First-principles data

formula & space group & system & theory & remark & result & measured \\
\hline
alpha-La$_{2}$S$_{3}$ & - & conduction electrons & HSE06 with spin–orbit coupling & - & peak relaxation-time-normalized power factor at 300 K 2.7 ×10¹⁰ W/(m K² s); peak relaxation-time-normalized power factor at 600 K 7.3 ×10¹⁰ W/(m K² s); peak relaxation-time-normalized power factor at 900 K 12 ×10¹⁰ W/(m K² s) & - \\
CsLiSO$_{3}$·2H$_{2}$O & #8 & - & r²SCAN & without LO-TO splitting & highest optical phonon frequency at Γ 3435 cm⁻¹ & - \\
Cs$_{3}$Lu$_{2}$Cl$_{9}$(01$\bar{1}$2) slab & #167 & - & r²SCAN & - & energy of adsorption of CO using the density functional chosen for this attempt -0.13 eV & - \\
In3O3N & Ima2 & - & r²SCAN & - & imaginary part of the dielectric constant due to interband transitions at 3 eV 1.7; imaginary part of the dielectric constant due to interband transitions at 5 eV 2.9 & - \\
crystalline Al$_{3}$Tc/amorphous Al$_{2}$O$_{3}$ stack & - & - & r²SCAN with HSE06 band edges & a learned potential made the glass; doubtful & barrier height Φ$_{Bp}$ 4.53 eV & - \\
ordered Mg$_{0.75}$Zn$_{0.25}$Se & #215 & conduction electrons & r²SCAN with spin–orbit coupling & - & Seebeck coefficient S at T = 900 K and doping concentration 1e+18 cm⁻³ -435 uV/K; Seebeck coefficient S at T = 900 K and doping concentration 1e+19 cm⁻³ -243 uV/K; Seebeck coefficient S at T = 900 K and doping concentration 1e+20 cm⁻³ -95 uV/K & - \\
Ca$_{3}$Ni$_{2}$Al$_{9}$(011) slab & #71 & spin-paired calculation & r²SCAN+rVV10 & - & surface energy per unit area 1.29 J/m² & - \\
Co1 O4 Ta1 & #13 & - & r²SCAN+U & - & bulk-to-shear modulus ratio 2.24; longitudinal elastic wave velocity (v$_{l}$) 6.71 km/s; shear-wave speed c$_{s}$ 3.55 km/s; mean sound velocity v$_{m}$ 3.96 km/s; Debye temp. 547 K; κ$_{min}$ 1.6 W/m·K & - \\
Cr2AlC MAX phase & P63/mmc & - & r²SCAN & - & volumetric expansion from zero-point vibrations relative to the static lattice 0.88 % of volume; mean atomic volume V$_{at}$ (T = 300 K) 11.42 A^3/atom; ρ(300 K) 5.20 g/cm³; bulk modulus without zero-point or thermal effects 161 GPa; bulk modulus at 0 K 156 GPa; bulk modulus at 300 K 153 GPa & density = 5.23 g/cm³ (theoretical (full) density), bulk modulus = 138 GPa (sound velocities) \\
CrSi$_{2}$ & #70 & - & r²SCAN & - & energy above hull (E$_{hull}$) 63 meV per atom; atomization energy per atom 4.48 eV/atom; theoretical density 5.18 g/cm³ & CrSi2 (P6222): density = 5 g/cm³ (300 K) \\
Mn$_{2}$Ru(CN)$_{6}$ & #162 & evaluated at temperature T = 300 K & r²SCAN & - & volumetric heat capacity at constant volume 2.06 MJ/(m³ K) & - \\
La2Rh2Au & P4/mbm & - & r²SCAN & - & per-atom electron population of the occupied La(5d) states 2.1; barycentre of the filled part of the La 5d band referenced to the Fermi energy -2.63 eV; per-atom electron population of the occupied La(4f) states 0.2; barycentre of the filled part of the La 4f band referenced to the Fermi energy -2.01 eV; per-atom electron population of the occupied Rh(4d) states 8.4; barycentre of the filled part of the Rh 4d band referenced to the Fermi energy -2.21 eV & - \\
RbAgMnCl6 & C2 & - & r²SCAN+U+rVV10 shifted to the HSE06 gap & - & theoretical energy difference ΔE (absorption onset minus band gap) 0.03 eV; direct absorption onset at α = 10 μm⁻¹ 1.78 eV; direct-transition absorption coefficient α(589 nm) 1.8 per μm; ideal solar cell efficiency η (thickness L = 0.5 μm, direct absorption) 26.6 % & - \\
Rb$_{2}$PoCl$_{4}$ & #139 & - & r²SCAN+rVV10 & - & atomization energy per atom 2.99 eV/atom; theoretical density 3.71 g/cm³; ΔE$_{f}$ with SOC -1.678 eV/atom & - \\
Al$_{6}$Si$_{5}$ & #167 & under biaxial strain of -1.6% in the (0001) plane & HSE & - & wavenumber of the lowest-lying optical phonon at the Brillouin zone centre (negative if imaginary) 73.05 cm⁻¹ & - \\
ordered Mg$_{0.75}$Hg$_{0.25}$O & #31 & - & r²SCAN & - & root-mean-square displacement of magnesium atoms along a at 298 K 0.082 Å; b-axis RMS displacement of Mg at 298 K 0.082 Å; root-mean-square displacement of magnesium along the c axis at 298 K 0.087 Å; root-mean-square displacement of mercury atoms along a at 298 K 0.105 Å; b-axis RMS displacement of Hg at 298 K 0.107 Å; root-mean-square displacement of mercury along the c axis at 298 K 0.103 Å & - \\
SrIrPdGaSn & #129 & - & r²SCAN & - & reflectance at 450 nm 51 %; reflectance at 550 nm 56 %; reflectance at 633 nm 58 %; reflectance at 650 nm 58 % & - \\
kieserite (MgSO$_{4}$·H$_{2}$O) & - & vacancy on the Mg sublattice & r²SCAN with HSE06 band edges & - & (+1/+2) level relative to the valence band maximum 0.31 eV; (+1/+2) level's depth below the conduction band minimum 7.36 eV; (-2/-1) level relative to the valence band maximum 2.94 eV; (-2/-1) level's depth below the conduction band minimum 4.73 eV & - \\
trirutile MgSb$_{2}$O$_{6}$ (100)/orthorhombic KO (010) interface & - & - & r²SCAN+rVV10 & - & work of separation W$_{sep}$ 0.69 J/m²; smallest cross-interface atomic separation 2.51 Å; interfacial dipole energy 3.92 eV & - \\
Zr$_{2}$Pd$_{4}$Cu$_{3}$ & #12 & - & r²SCAN & - & bulk modulus B$_{0}$ 166 GPa & - \\
fibrous red P & #2 & - & r²SCAN with spin–orbit coupling & - & intrinsic Seebeck coefficient along the direction of highest electrical conductivity at 900 K -385 uV/K; thermoelectric power of the undoped crystal along its second-best conducting axis at 900 K 431 uV/K; intrinsic thermopower along the third most conductive direction at 900 K 484 uV/K & - \\
LaAuRuO$_{4}$ & #11 & - & r²SCAN & - & theoretical density 8.07 g/cm³; energy above the lowest-energy combination of other phases 257 meV per atom; atomization energy per atom 5.27 eV/atom; electronic density of states at the Fermi level N(E$_{F}$) 0.17 per eV per atom & - \\
melt-quenched amorphous Co$_{60}$Al$_{11}$B$_{29}$ (at.%) & - & - & r²SCAN & a learned potential made the glass & harmonic c$_{V}$ at 500 K 0.554 J/(g K); harmonic c$_{V}$ at 600 K 0.567 J/(g K) & - \\
TiTaRe$_{2}$Mo$_{4}$ & #166 & - & MS-PBEl & - & theoretical E$_{gap}$ 0.00 eV & - \\
NbBrCl & #156 & - & LDA & doubtful: the cells may be in different spin or electronic states, so their differences needn't come from the stated change & theoretical E$_{gap}$ 0.00 eV & - \\
AgAu & #51 & - & r²SCAN & - & imaginary part of the dielectric constant due to interband transitions at 0.5 eV 57; imaginary part of the dielectric constant due to interband transitions at 0.75 eV 36; imaginary part of the dielectric constant due to interband transitions at 1 eV 18; imaginary part of the dielectric constant due to interband transitions at 1.25 eV 7.7; imaginary part of the dielectric constant due to interband transitions at 1.5 eV 5.1; imaginary part of the dielectric constant due to interband transitions at 2 eV 2.6 & - \\
CsMnF$_{4}$ & #85 & - & r²SCAN+U & - & energy above hull (E$_{hull}$) 0.0 meV per atom; theoretical density 4.35 g/cm³ & - \\
CrAsS$_{4}$ & #12 & initialized in form 1 of C2/m & r²SCAN+rVV10 & - & cell length a 11.29 Å; b 7.264 Å; lattice parameter c 6.141 Å; theoretical density 3.365 g/cm³; mean nearest-neighbour (NN) spacing 2.215 Å; interaxial angle β in the conventional cell 90.92 ° & - \\
CoRhTe4 & P21/c & - & HSE & - & theoretical E$_{gap}$ 0.00 eV & - \\
BaGd$_{2}$O$_{4}$ & #227 & - & r²SCAN shifted to the HSE06 gap & - & direct absorption onset at α = 10 μm⁻¹ 5.46 eV; direct-transition absorption coefficient α(589 nm) 0.00 per μm; ideal solar cell efficiency η (thickness L = 0.5 μm, direct absorption) 0.0 % & - \\
ordered GeTe$_{0.75}$Se$_{0.25}$ & #160 & - & HSEsol & - & net spin moment 0.00 μ_B/atom & - \\
LuCrO$_{4}$ & #141 & - & PBEsol+DMFT & - & theoretical E$_{gap}$ 0.00 eV & - \\